DFT results

Q: What does DFT-PBEsol give for RuTa$_{2}$Si$_{2}$ (space group C2/m)?
A: The elastic Debye temperature is 413.9 K.

Task: estimate the DFT-PBEsol result for Al$_{2}$RhRu$_{2}$Ti (space group Cmmm).
Answer: elastic Debye temperature 512.0 K

Q: What does DFT-PBEsol give for Ni$_{2}$Ti$_{2}$GeSi (space group R3m)?
A: The elastic Debye temperature is 541.8 K.

Q: What does MACE-MPA-0 (machine-learned potential) give for Ca$_{3}$Sr$_{3}$As$_{4}$P$_{2}$ (space group P$\bar{6}$2m)?
A: The elastic Debye temperature is 297.6 K.

Q: What does DFT-r2SCAN give for BeCaO2 (space group I-42d)?
A: The elastic Debye temperature is 633.8 K.

Q: What does DFT-PBEsol give for SnThCs$_{2}$S$_{4}$ (space group P2/m)?
A: The elastic Debye temperature is 217.0 K.

Q: What does DFT-PBEsol give for ytterbium diiodide (space group Pnnm)?
A: The elastic Debye temperature is 126.2 K.

Task: estimate the DFT-PBEsol result for Al$_{7}$Ga$_{2}$W$_{2}$ (space group C2/m).
Answer: elastic Debye temperature 358.1 K